DFT results

formula & symmetry & method & result \\
\hline
Ca2Ni3O8 & C2/m & r2SCAN+U & mh* (∥ a) 1.9 m0; b-axis hole mass mh,b 2.2 m0 \\
monoclinic Mg₃(BO₃)(OH)₂F & Pm, monoclinic & r²SCAN & hole mass 15° off the c-axis 26 m0 \\
monoclinic C₄H₈GeO₈ & P2₁/c, monoclinic & r2SCAN+rVV10 & mh* (5° from a) 4.6 m0; b-axis hole mass mh,b 12 m0; hole effective mass mh* at 5° from the (001) normal 15 m0 \\
orthorhombic Ba₄SbAsO & Cmcm, orthorhombic & r2SCAN+rVV10 & hole mass parallel to the c-axis 0.29 m0; mh* (∥ a) 0.30 m0; b-axis hole mass mh,b 3.2 m0 \\
tetragonal LaCeAl₂O₆ & P4/mmm, tetragonal & r2SCAN+U & hole effective mass in the ab plane 24 m0 \\
rhombohedral NaGaO₂ & R3̄m, rhombohedral & r²SCAN & hole effective mass in the ab plane 1.1 m0; hole mass parallel to the c-axis 29 m0 \\
monoclinic (CH₃NH₃)₂NaRuCl₆ & C2/m, monoclinic & r2SCAN+rVV10 & b-axis hole mass mh,b 6.5 m0; hole mass 6° off the bc-plane normal 6.9 m0; hole mass 6° off the c-axis 8.0 m0 \\
monoclinic K₂BaThTe₄ & P2/m, monoclinic & r2SCAN+rVV10 & b-axis hole mass mh,b 0.42 m0; hole mass 3° off the bc-plane normal 1.1 m0; hole mass 3° off the c-axis 2.8 m0 \\
orthorhombic Rb₂Pd₃S₄ & Fmmm, orthorhombic & r²SCAN & hole mass parallel to the c-axis 2.1 m0; mh* (∥ a) 3.2 m0; b-axis hole mass mh,b 4.2 m0 \\
orthorhombic VB₄O₇ & Cmcm, orthorhombic & r2SCAN+U & b-axis hole mass mh,b 50 m0 \\
Cs3Au2O4 & C2 & r²SCAN & b-axis hole mass mh,b 4.1 m0; hole mass 7° off the bc-plane normal 6.8 m0; hole mass 7° off the c-axis 14 m0 \\
triclinic RbInI₃ & P1̄, triclinic & r2SCAN+rVV10 & hole mass 25° off the bc-plane normal 0.70 m0; effective mass of holes at an angle of 6° to [11̄1̄] 3.8 m0; effective mass of holes at an angle of 17° to [011̄] 10 m0 \\
monoclinic ScV₂O₆ & Cm, monoclinic & r2SCAN+U & b-axis hole mass mh,b 6.1 m0; mh* (11° from a) 43 m0 \\
BaPtF6 & R-3 & r²SCAN & hole effective mass in the ab plane 10 m0; hole mass parallel to the c-axis 13 m0 \\
rhombohedral Rb₂KAl₃F₁₂ & R3̄m, rhombohedral & r²SCAN & hole effective mass in the ab plane 17 m0; hole mass parallel to the c-axis 23 m0 \\
Mg3SnCl8 & R-3m & r2SCAN+rVV10 & hole effective mass in the ab plane 1.2 m0; hole mass parallel to the c-axis 7.5 m0 \\
monoclinic YAgSn₂S₄ & P2/m, monoclinic & r²SCAN & hole effective mass perpendicular to the ab plane 0.31 m0; b-axis hole mass mh,b 0.39 m0; mh* (∥ a) 0.59 m0 \\
tetragonal CuAl₃P₂Se₂ & P4̄m2, tetragonal & r²SCAN & hole effective mass in the ab plane 0.98 m0; hole mass parallel to the c-axis 4.2 m0 \\
triclinic K₂PbVCl₆ & P1̄, triclinic & r2SCAN+U+rVV10 & hole effective mass at 3° from the b axis 7.2 m0; mh* (26° from a) 18 m0 \\
Y2Se2S & C2/m & r2SCAN+rVV10 & hole effective mass mh* at 2° from the (001) normal 1.2 m0; b-axis hole mass mh,b 1.7 m0; mh* (2° from a) 2.3 m0 \\
monoclinic Cu₂ZrSe₃ & C2/m, monoclinic & r²SCAN & b-axis hole mass mh,b 0.30 m0; hole effective mass mh* at 22° from the (001) normal 1.7 m0; effective mass of holes at an angle of 4° to [101̄] 2.2 m0 \\
tetragonal AgBiCr₂O₈ & I4̄, tetragonal & r²SCAN & hole effective mass in the ab plane 5.2 m0; hole mass parallel to the c-axis 26 m0 \\
TlI3 & R-3m & r2SCAN+rVV10 & hole effective mass in the ab plane 2.2 m0; hole mass parallel to the c-axis 0.28 m0 \\
hexagonal RbAs₄O₆F & P6/mmm, hexagonal & r2SCAN+rVV10 & hole effective mass in the ab plane 4.7 m0; hole mass parallel to the c-axis 2.4 m0 \\